compound	space group	functional	result
TlAlO2	P63/mmc, No. 194	DFT-PBEsol	volume of the conventional unit cell 100.2 Å³; number of formula units Z 2
NaZnCO3F	P-6m2	MACE-MPA-0+D3(BJ) (machine-learned potential)	volume of the conventional unit cell (7 atoms) 82.26 Å³
MgNiBO4	Pnma	r2SCAN+U	volume of the conventional unit cell 248.6 Å³; number of formula units Z 4
chalcopyrite CuGaS2	-	DFT-r2SCAN	volume of the conventional unit cell (16 atoms) 297.4 Å³
L21 TaNi2Al	-	EAM (force field)	volume of the conventional unit cell (16 atoms) 219.1 Å³
TiV4AlC2	P-6m2, No. 187	DFT-r2SCAN	volume of the conventional unit cell 97.00 Å³; number of atoms in the cell 8
YAlAs2	Pmn21, No. 31	r2SCAN+rVV10	volume of the conventional unit cell (Z = 20) 1897 Å³
Al4SnSe8	R3m, No. 160	DFT-PBEsol	volume of the conventional unit cell (hexagonal axes, Z = 3) 881.9 Å³
Mn3CrWN5	P21, No. 4	r2SCAN+rVV10	volume of the conventional unit cell (20 atoms) 243.6 Å³; volume per atom 12.18 Å³
FrNiH	Cmcm, No. 63	optB88-vdW	volume of the conventional unit cell (12 atoms) 289.3 Å³; volume per atom 24.11 Å³
La2Ag2O5	C2/m, No. 12	DFT-PBEsol	volume of the conventional unit cell (Z = 2) 267.2 Å³
LiMgVO4	Cmcm, No. 63	r2SCAN+D4	volume of the conventional unit cell (28 atoms) 296.8 Å³; volume per atom 10.60 Å³
Fe4Ni7Rh	P-1, No. 2	DFT-r2SCAN	volume of the conventional unit cell 136.2 Å³; number of atoms in the cell 12
Nb6SiS14	P1, No. 1	r2SCAN+rVV10	volume of the conventional unit cell (21 atoms) 415.0 Å³
Tl2SnO3	C2/m, No. 12	vdW-DF-cx	volume of the conventional unit cell 461.0 Å³; number of atoms in the cell 24
fcc Zr	-	MACE-MPA-0 (machine-learned potential)	volume of the conventional unit cell (4 atoms) 93.31 Å³
Mn7As10O18Cl8	P-1, No. 2	r2SCAN+U+rVV10	volume of the conventional unit cell 736.2 Å³; number of formula units Z 1; volume per atom 17.12 Å³
SnC	P63mc, No. 186	DFT-PBEsol	volume of the conventional unit cell 128.0 Å³; number of atoms in the cell 8; volume per atom 16.00 Å³
TaSi5C6	Pm, No. 6	DFT-PBE	volume of the conventional unit cell 133.9 Å³; number of atoms in the cell 12
Zr3NbN4	P-6m2	DFT-r2SCAN	volume of the conventional unit cell (8 atoms) 93.43 Å³; volume per atom 11.68 Å³
Ba2In2Se5	Pbca, No. 61	r2SCAN0	volume of the conventional unit cell (72 atoms) 2251 Å³
In2FeRuGa2	Amm2, No. 38	DFT-PBEsol	volume of the conventional unit cell 193.2 Å³; number of formula units Z 2; volume per atom 16.10 Å³
SrCu2Sn2	I4/mmm, No. 139	DFT-r2SCAN	volume of the conventional unit cell 224.8 Å³; number of formula units Z 2
K3W4O12	Im-3m	DFT-r2SCAN	volume of the conventional unit cell (38 atoms) 471.4 Å³; volume per atom 12.41 Å³
TaCoCuAl	Pmm2, No. 25	DFT-PBEsol	volume of the conventional unit cell 53.42 Å³; number of atoms in the cell 4
Li2ZnThTe4	P2/m, No. 10	r2SCAN+SOC	volume of the conventional unit cell (8 atoms) 227.6 Å³
NiSiP2	Ima2	SG4	volume of the conventional unit cell 526.6 Å³; number of formula units Z 8
VCr	Pm-3m, No. 221	DFT-r2SCAN	volume of the conventional unit cell 24.25 Å³; number of atoms in the cell 2
Pb2SnS2Se	Imm2, No. 44	DFT-PBEsol	volume of the conventional unit cell (Z = 2) 309.6 Å³; volume per atom 25.80 Å³
Ti2N	R-3m	DFT-PBEsol	volume of the conventional unit cell (hexagonal axes) 109.7 Å³; number of formula units Z 3; volume per atom 12.19 Å³
Bi15InO24	P1, No. 1	r2SCANh	volume of the conventional unit cell (40 atoms) 718.8 Å³; volume per atom 17.97 Å³
GeBi2Se4	R3m, No. 160	rev-vdW-DF2	volume of the conventional unit cell (hexagonal axes, 21 atoms) 572.6 Å³; volume per atom 27.27 Å³